Computed values

Formula; Symmetry; Case; Functional; Result
ordered Sc2Se0.5S2.5(100) slab; C2/m, #12; terminated by Sc over 2 S; r2SCAN meta-GGA; outer atoms move out from slab middle (Sc) -0.27 Å
C2Cr3(130) slab; Cmcm, #63; terminated by Cr over C; r2SCAN meta-GGA; outer atoms move out from slab middle (Cr) -0.24 Å
Cu2NiMn3O8; R-3m; (10-11) surface, ending in half a plane of Mn over Cu; r2SCAN meta-GGA; outer atoms move out from slab middle (Mn) -0.09 Å
NaBC6H3F5(100) slab; P21, #4; terminated by HF over F; r²SCAN+rVV10; "outer atoms move out from slab middle (F) -0.03 Å; outer atoms move out from slab middle (H) -0.05 Å"
Sc2GeO5; C2/c; (10-1) surface, ending in O over ScO; r2SCAN meta-GGA; outer atoms move out from slab middle (O) -0.12 Å
MnFe(BO3)2; P-1; (11-1) surface, ending in 2 O over MnFeB2O2; r²SCAN+U; outer atoms move out from slab middle (O) -0.07 Å
TbIrSi3; I4mm; (100) surface, ending in TbIrSi3 over TbIrSi3; r2SCAN meta-GGA; "outer atoms move out from slab middle (Si) 0.07 Å; outer atoms move out from slab middle (Tb) -0.25 Å; outer atoms move out from slab middle (Ir) -0.07 Å"
ordered Mg0.5Cd0.5Te(110) slab; I-42d, #122; terminated by MgCdTe2 over MgCdTe2; r²SCAN+rVV10; "outer atoms move out from slab middle (Te) 0.22 Å; outer atoms move out from slab middle (Cd) -0.58 Å; outer atoms move out from slab middle (Mg) -0.54 Å"
Co5Ni(10-11) slab; P-62m, #189; terminated by half a plane of Co over Co, Co and Ni; r2SCAN meta-GGA; outer atoms move out from slab middle (Co) -0.16 Å
CaTaRh2; P4/mmm; (102) surface, ending in Rh over CaTa; r2SCAN meta-GGA; outer atoms move out from slab middle (Rh) -0.23 Å
GeSc(001) slab; Cmcm, #63; terminated by GeSc over GeSc; r2SCAN meta-GGA; "outer atoms move out from slab middle (Sc) -0.03 Å; outer atoms move out from slab middle (Ge) 0.17 Å"
La3BCCl3; P21/m; (10-1) surface, ending in Cl over Cl and La; r2SCAN meta-GGA; outer atoms move out from slab middle (Cl) 0.10 Å
MnPZr(001) slab; Pnma, #62; terminated by Mn over P; r2SCAN meta-GGA; outer atoms move out from slab middle (Mn) 0.14 Å
In4LaNi(112) slab; Cmcm, #63; terminated by In over Ni; r2SCAN meta-GGA; outer atoms move out from slab middle (In) -0.03 Å
SrCa8Sb6; R-3; (0001) surface, ending in 3 Ca over 3 Sb; r²SCAN+rVV10; outer atoms move out from slab middle (Ca) -0.12 Å
PdO2; P42/mnm; (001) surface, ending in half a plane of PdO2 over PdO2; r2SCAN meta-GGA; "outer atoms move out from slab middle (Pd) -0.10 Å; outer atoms move out from slab middle (O) -0.02 Å"